MoV3 [Fm-3m] was studied in DFT-PBEsol, where its αV/3 (300 K) equals 7.199 10⁻⁶/K, its Grüneisen γ(300 K) equals 1.604, its constant-pressure heat capacity (Cp) at 300 K equals 96.08 J/(mol K) and its S_298.15 equals 111.44 J/(mol K).